Simulation summary

When TiFe4Rh (space group F-43m) is calculated with r²SCAN+SOC, the Ti orbital magnetic moment (spin quantization axis along a) is -0.035 μ_B, the Fe orbital magnetic moment (spin quantization axis along a) is 0.049 μ_B and the Rh orbital magnetic moment (spin quantization axis along a) is 0.092 μ_B.

We ran r²SCAN+SOC on LiCr5Te8 (space group F-43m) and found that its Li orbital magnetic moment (spin quantization axis along a) is -0.002 μ_B.

We ran r²SCAN+SOC on Pt₆Co₅V (space group Immm) and found that its orbital moment per V atom (M ∥ c) is -0.002 μ_B.

When V2MoZn (space group Cmmm) is calculated with r²SCAN+SOC, the V orbital magnetic moment (spin quantization axis along b) is -0.032 μ_B and the V orbital magnetic moment (spin quantization axis along a) is -0.028 μ_B.

We ran r²SCAN+SOC on CoLaSb (space group Cmcm) and found that its orbital moment per Co atom (M ∥ c) is 0.104 μ_B and its Co orbital magnetic moment (spin quantization axis along a) is 0.101 μ_B.

We ran r²SCAN+SOC on AlFe₂Si (space group Pm3̄m) and found that its Fe orbital magnetic moment (spin quantization axis along a) is 0.014 μ_B.

We ran r²SCAN+SOC on Ni₁₀ZrCa (space group Pmmm) and found that its Zr orbital magnetic moment (spin quantization axis along a) is -0.004 μ_B.

When Li2VO2F (space group C2/m) is calculated with r²SCAN+SOC, the V orbital magnetic moment (spin quantization axis along b) is -0.036 μ_B.

We ran r²SCAN+SOC on Pt₃Rh₃V₂ (space group Pmmm) and found that its orbital moment per V atom (M ∥ c) is 0.005 μ_B.

We ran r²SCAN+SOC on GaPtRhFe (space group I4̄m2) and found that its Pt orbital magnetic moment (spin quantization axis along a) is 0.048 μ_B.

We ran r²SCAN+SOC on TiFeGa (space group P-62m) and found that its Ti orbital magnetic moment (spin quantization axis along b) is -0.008 μ_B.

We ran r²SCAN+SOC on PdRh₄Fe₅ (space group P4/mmm) and found that its orbital moment per Pd atom (M ∥ c) is 0.027 μ_B.

When Au₄Ag₃Mn (space group I4/mmm) is calculated with r²SCAN+SOC, the orbital moment per Au atom (M ∥ c) is 0.010 μ_B and the Au orbital magnetic moment (spin quantization axis along a) is 0.011 μ_B.

We ran r²SCAN+SOC on Ir₃FeZr₂Si₄ (space group P4̄m2) and found that its orbital moment per Fe atom (M ∥ c) is 0.005 μ_B, its Zr orbital magnetic moment (spin quantization axis along a) is -0.002 μ_B and its Fe orbital magnetic moment (spin quantization axis along a) is 0.127 μ_B.

We ran r²SCAN+SOC on AlCo₂Zr₂ (space group P4/mbm) and found that its orbital moment per Co atom (M ∥ c) is 0.050 μ_B and its Co orbital magnetic moment (spin quantization axis along a) is 0.053 μ_B.

We ran r²SCAN+SOC on CuMnOSe (space group P4/nmm) and found that its m_orb(Cu) for M ∥ [110] is 0.021 μ_B.

When Co₂MnY₂ (space group Immm) is calculated with r²SCAN+SOC, the orbital moment per Co atom (M ∥ c) is 0.063 μ_B and the Co orbital magnetic moment (spin quantization axis along a) is 0.055 μ_B.

When IrCo₂Hf (space group P4/mmm) is calculated with r²SCAN+SOC, the Co orbital magnetic moment (spin quantization axis along a) is 0.048 μ_B.

When FeV₂ (space group I4/mmm) is calculated with r²SCAN+SOC, the orbital moment per V atom (M ∥ c) is -0.017 μ_B and the V orbital magnetic moment (spin quantization axis along a) is -0.018 μ_B.

When Sc2VInC (space group P4/mmm) is calculated with r²SCAN+SOC, the orbital moment per V atom (M ∥ c) is -0.025 μ_B and the V orbital magnetic moment (spin quantization axis along a) is -0.025 μ_B.

When V4AuC2Sb (space group P-6m2) is calculated with r²SCAN+SOC, the orbital moment per Au atom (M ∥ c) is 0.002 μ_B and the Au orbital magnetic moment (spin quantization axis along a) is 0.005 μ_B.

When MnTaB₄ (space group P6/mmm) is calculated with r²SCAN+SOC, the orbital moment per Ta atom (M ∥ c) is -0.002 μ_B and the Ta orbital magnetic moment (spin quantization axis along a) is 0.000 μ_B.

We ran r²SCAN+SOC on NbFeRu2 (space group Fm-3m) and found that its Nb orbital magnetic moment (spin quantization axis along a) is -0.004 μ_B, its Fe orbital magnetic moment (spin quantization axis along a) is 0.059 μ_B and its Ru orbital magnetic moment (spin quantization axis along a) is 0.027 μ_B.

We ran r²SCAN+SOC on Ni₂FeMo (space group I4/mmm) and found that its orbital moment per Fe atom (M ∥ c) is 0.054 μ_B, its orbital moment per Ni atom (M ∥ c) is 0.007 μ_B and its Ni orbital magnetic moment (spin quantization axis along a) is 0.006 μ_B.

When AlCrV (space group P3m1) is calculated with r²SCAN+SOC, the orbital moment per V atom (M ∥ c) is -0.016 μ_B and the V orbital magnetic moment (spin quantization axis along a) is -0.016 μ_B.

We ran r²SCAN+SOC on AuCrSc₂C (space group P4/mmm) and found that its Cr orbital magnetic moment (spin quantization axis along a) is -0.041 μ_B.

When Co₂TiMg (space group P4/mmm) is calculated with r²SCAN+SOC, the orbital moment per Co atom (M ∥ c) is 0.036 μ_B.

When Nb14FeIr (space group P4/mmm) is calculated with r²SCAN+SOC, the orbital moment per Ir atom (M ∥ c) is 0.004 μ_B.

When VZrCl₆ (space group P3̄1c) is calculated with r²SCAN+SOC, the orbital moment per Zr atom (M ∥ c) is -0.001 μ_B, the orbital moment per V atom (M ∥ c) is -0.024 μ_B, the m_orb(Zr) for M ∥ [1 1̄ 0] is -0.003 μ_B and the m_orb(V) for M ∥ [1 1̄ 0] is -0.023 μ_B.

We ran r²SCAN+SOC on AlVMn₂ (space group P4/mmm) and found that its orbital moment per V atom (M ∥ c) is -0.021 μ_B and its V orbital magnetic moment (spin quantization axis along a) is -0.021 μ_B.

We ran r²SCAN+SOC on Rh₃Co (space group Pm3̄m) and found that its Co orbital magnetic moment (spin quantization axis along a) is 0.087 μ_B and its Rh orbital magnetic moment (spin quantization axis along a) is 0.036 μ_B.

When IrCo₂Zr₃ (space group Cmmm) is calculated with r²SCAN+SOC, the orbital moment per Co atom (M ∥ c) is 0.054 μ_B and the Co orbital magnetic moment (spin quantization axis along a) is 0.055 μ_B.